[r²SCAN] Ni7Zr3As4 (C2/m, no. 12): unscreened plasma energy of free electrons = 2.08 eV, least unscreened plasma energy over polarisations = 1.63 eV, lowest plasmon = 19.43 eV, sunlight absorbed by an opaque piece = 47 %, daylight through a 10 nm film = 24 %, width of hyperbolic range = 0.00 eV
[r2SCAN shifted to the HSE06 gap] MoNa5O4N (Cmcm, no. 63): refractive index at long wavelengths = 1.84, electronic permittivity = 3.38, refractive index at 589 nm = 1.89, birefringence at long wavelengths = 0.084, birefringence at 589 nm = 0.083, Abbe number = 22
[PET-OMat-S (machine-learned potential)] Al2In2N3Sb (Pm, no. 6), +3% (100) biaxial strain: lowest optical phonon at the zone centre (negative if imaginary) = 66.13 cm⁻¹
[r2SCAN+rVV10 shifted to the HSE06 gap] PuY3Rb4Se8 (R-3m, no. 166): refractive index at long wavelengths = 2.19, electronic permittivity = 4.79, refractive index at 589 nm = 2.30, birefringence at long wavelengths = 0.120, birefringence at 589 nm = 0.171, onset of direct absorption at 1 per μm = 2.50 eV